We ran SevenNet-l3i5 (machine-learned potential) on ordered Sn₀.₅Ge₀.₂₅Si₀.₂₅ in P6̄m2 and found that its unit cell volume is 228.2 Å³ and its number of atoms in the cell is 8. When Sc₂RuPd in Fm3̄m is calculated with vdW-DF-C09, the unit cell volume is 264.0 Å³ and the number of atoms in the cell is 16. We ran r2SCAN+rVV10 on Ag4Bi7As8 in P21/m and found that its unit cell volume is 959.1 Å³ and its number of formula units Z is 2. We ran LDA on SnSi₂CGe₂ in Imm2 and found that its unit cell volume is 223.2 Å³, its number of atoms in the cell is 12 and its volume per atom is 18.60 Å³. We ran PBEsol on Ta₃VS₁₀ in P4̄ and found that its unit cell volume (14 atoms) is 310.1 Å³. When KLi₂NbO₄ in P3₁21 is calculated with r2SCANh, the unit cell volume (48 atoms) is 644.6 Å³ and the volume per atom is 13.43 Å³. We ran r2SCAN on ZrCuAl in P-62m and found that its unit cell volume is 148.5 Å³ and its number of formula units Z is 3. We ran PBEsol on Sr₃Hf₂Se₇ in I4/mmm and found that its unit cell volume is 667.6 Å³, its number of atoms in the cell is 24 and its volume per atom is 27.82 Å³. We ran optB88-vdW on LaCuGe₂Si in I4mm and found that its unit cell volume (Z = 2) is 196.1 Å³ and its volume per atom is 19.61 Å³. We ran r2SCAN on Mn₂TiS₄ in C2/m (remark: doubtful) and found that its unit cell volume is 254.2 Å³ and its number of formula units Z is 2. We ran optB88-vdW on copper in Fm3̄m and found that its unit cell volume (4 atoms) is 47.10 Å³ and its volume per atom is 11.77 Å³. We ran SG4 on CaYPd₂ in P4/mmm and found that its unit cell volume (Z = 1) is 84.74 Å³. We ran PBEsol on Hg₂Ge₂SeS in Fmm2 and found that its unit cell volume is 2286 Å³ and its number of atoms in the cell is 96. We ran AM05 on BaCaAu₂As₂ in P3̄m1 and found that its unit cell volume (6 atoms) is 146.5 Å³. When HgZnS2 in P63mc is calculated with r2SCAN, the unit cell volume (8 atoms) is 180.8 Å³. When As₂OS₂ in C2/m is calculated with HSE06+D3, the unit cell volume is 383.5 Å³ and the number of atoms in the cell is 20.